YbMnSb2 in P4/nmm was studied in r²SCAN, where its elastic tensor component C11 equals 99.6 GPa, its elastic tensor component C12 equals 35.8 GPa, its elastic tensor component C13 equals 22.6 GPa, its elastic tensor component C33 equals 64.6 GPa, its elastic tensor component C44 equals 31.5 GPa and its elastic tensor component C66 equals 44.9 GPa.
V4Fe5Al in P4/mmm was studied in r²SCAN, where its elastic tensor component C11 equals 217 GPa, its elastic tensor component C12 equals 41.9 GPa, its elastic tensor component C13 equals 52.9 GPa, its elastic tensor component C33 equals 282 GPa, its elastic tensor component C44 equals 107 GPa and its elastic tensor component C66 equals 117 GPa.
Within r2SCAN+rVV10, C9H5N3S in P-1 is found to have an elastic tensor component C11 of 37.0 GPa, an elastic tensor component C12 of 3.2 GPa, an elastic tensor component C13 of 6.8 GPa, an elastic tensor component C22 of 16.8 GPa, an elastic tensor component C23 of 13.4 GPa and an elastic tensor component C33 of 32.7 GPa.
Within r²SCAN, TiRhSn in Cm is found to have an elastic tensor component C44 of 60.4 GPa, an elastic tensor component C55 of 54.1 GPa, an elastic tensor component C66 of 53.4 GPa, an elastic tensor component C15 of 30.1 GPa, an elastic tensor component C25 of 5.8 GPa and an elastic tensor component C35 of 10.6 GPa.
Hf3ZrNb8 in R3m was studied in r²SCAN, where its elastic tensor component C11 equals 182 GPa, its elastic tensor component C12 equals 129 GPa, its elastic tensor component C13 equals 130 GPa, its elastic tensor component C33 equals 180 GPa, its elastic tensor component C44 equals 26.1 GPa and its elastic tensor component C14 equals 1.1 GPa.
Within r²SCAN, Sm(OH)2Cl in Pnma is found to have an elastic tensor component C44 of 50.8 GPa, an elastic tensor component C55 of 12.0 GPa and an elastic tensor component C66 of 33.5 GPa.
Within r2SCAN+U, trigonal B7FFe3O13 boracite is found to have an elastic tensor component C11 of 282 GPa, an elastic tensor component C12 of 124 GPa, an elastic tensor component C13 of 81.1 GPa, an elastic tensor component C33 of 222 GPa, an elastic tensor component C44 of 84.0 GPa and an elastic tensor component C14 of -18.7 GPa.
Rb2Cu(SO4)2·6H2O in P2_1/c was studied in r²SCAN, where its elastic tensor component C11 equals 43.0 GPa, its elastic tensor component C12 equals 19.2 GPa, its elastic tensor component C13 equals 25.7 GPa, its elastic tensor component C22 equals 42.0 GPa, its elastic tensor component C23 equals 16.0 GPa and its elastic tensor component C33 equals 39.5 GPa.
Within r²SCAN, Ru4VZr3 in P4/mmm is found to have an elastic tensor component C11 of 347 GPa, an elastic tensor component C12 of 118 GPa, an elastic tensor component C13 of 128 GPa, an elastic tensor component C33 of 362 GPa, an elastic tensor component C44 of 71.3 GPa and an elastic tensor component C66 of 66.7 GPa.
Mg2MnTiN4 in P2/m was studied in r²SCAN, where its elastic tensor component C46 equals -9.4 GPa.
Within r²SCAN, phospham (PN2H) in P2/c is found to have an elastic tensor component C44 of 55.5 GPa, an elastic tensor component C55 of 64.4 GPa, an elastic tensor component C66 of 74.5 GPa, an elastic tensor component C15 of 9.0 GPa, an elastic tensor component C25 of -12.7 GPa and an elastic tensor component C35 of 16.2 GPa.
AuBaSi3Sr in Fmmm was studied in r²SCAN, where its elastic tensor component C44 equals 31.7 GPa, its elastic tensor component C55 equals 62.6 GPa and its elastic tensor component C66 equals 39.5 GPa.
AuYZn in P-62m was studied in r²SCAN, where its elastic tensor component C11 equals 132 GPa, its elastic tensor component C12 equals 71.6 GPa, its elastic tensor component C13 equals 84.9 GPa, its elastic tensor component C33 equals 108 GPa and its elastic tensor component C44 equals 44.6 GPa.
Within r²SCAN, NaZr2(AsO4)3 in R-3c is found to have an elastic tensor component C11 of 162 GPa, an elastic tensor component C12 of 77.6 GPa, an elastic tensor component C13 of 50.3 GPa, an elastic tensor component C33 of 98.3 GPa, an elastic tensor component C44 of 42.9 GPa and an elastic tensor component C14 of -6.2 GPa.
FeHf2Si in Cmcm was studied in r²SCAN, where its elastic tensor component C11 equals 182 GPa, its elastic tensor component C12 equals 74.9 GPa, its elastic tensor component C13 equals 154 GPa, its elastic tensor component C22 equals 290 GPa, its elastic tensor component C23 equals 83.0 GPa and its elastic tensor component C33 equals 249 GPa.
Rh2SnTi2 in P4/mbm was studied in r²SCAN, where its elastic tensor component C11 equals 244 GPa, its elastic tensor component C12 equals 158 GPa, its elastic tensor component C13 equals 107 GPa, its elastic tensor component C33 equals 310 GPa, its elastic tensor component C44 equals 61.0 GPa and its elastic tensor component C66 equals 54.0 GPa.
GeIrSr2 in Amm2 was studied in r²SCAN, where its elastic tensor component C44 equals 28.1 GPa, its elastic tensor component C55 equals 18.0 GPa and its elastic tensor component C66 equals 16.7 GPa.
Sc4C2BiAs in P-6m2 was studied in r²SCAN, where its elastic tensor component C11 equals 160 GPa, its elastic tensor component C12 equals 89.4 GPa, its elastic tensor component C13 equals 52.2 GPa, its elastic tensor component C33 equals 198 GPa and its elastic tensor component C44 equals 54.0 GPa.
HoNiSn in Pnma was studied in r²SCAN, where its elastic tensor component C44 equals 50.7 GPa, its elastic tensor component C55 equals 53.4 GPa and its elastic tensor component C66 equals 52.4 GPa.
NZnZr6 in P-1 was studied in r²SCAN, where its elastic tensor component C11 equals 195 GPa, its elastic tensor component C12 equals 68.0 GPa, its elastic tensor component C13 equals 59.9 GPa, its elastic tensor component C22 equals 188 GPa, its elastic tensor component C23 equals 64.9 GPa and its elastic tensor component C33 equals 206 GPa.
Within r2SCAN+rVV10 and r2SCAN, CuInMgTe3 in Cm is found to have an elastic tensor component C44 of 21.6 GPa, an elastic tensor component C55 of 19.1 GPa, an elastic tensor component C66 of 12.2 GPa, an elastic tensor component C15 of -2.4 GPa, an elastic tensor component C25 of -5.5 GPa and an elastic tensor component C35 of 7.9 GPa.
Within r²SCAN, AgZnZr in P-6m2 is found to have an elastic tensor component C11 of 206 GPa, an elastic tensor component C12 of 73.7 GPa, an elastic tensor component C13 of 68.9 GPa, an elastic tensor component C33 of 164 GPa and an elastic tensor component C44 of 23.4 GPa.
Ge2Sr3Zn2 in C2/m was studied in r²SCAN, where its elastic tensor component C11 equals 62.8 GPa, its elastic tensor component C12 equals 23.0 GPa, its elastic tensor component C13 equals 30.0 GPa, its elastic tensor component C22 equals 77.7 GPa, its elastic tensor component C23 equals 25.8 GPa and its elastic tensor component C33 equals 64.9 GPa.
Within r2SCAN+rVV10, C9H7I2Mo in P-1 is found to have an elastic tensor component C11 of 18.6 GPa, an elastic tensor component C12 of 6.5 GPa, an elastic tensor component C13 of 9.4 GPa, an elastic tensor component C22 of 20.2 GPa, an elastic tensor component C23 of 7.5 GPa and an elastic tensor component C33 of 19.8 GPa.